At the r2SCAN + SOC level, p-type conduction in Ag2 In2 S3 Te1 (#5) (remark: The undoped crystal's own electrons and holes change the coefficient by 10 μV/K or more up to 10¹⁹ per cm³ at 900 K, and the second set's often at heavier doping and lower temperature too. Those values hang on the gap, and on giving electrons and holes the same relaxation time. r2SCAN usually makes a gap too narrow. HSE06 gives these bands a gap of 1.29 eV) shows a thermopower S with 1e+18 carriers/cm³ at 300 K of 467 μV/K, a thermopower S with 1e+19 carriers/cm³ at 300 K of 279 μV/K, a thermopower S with 1e+20 carriers/cm³ at 300 K of 143 μV/K and a thermopower S with 1e+21 carriers/cm³ at 300 K of 77 μV/K.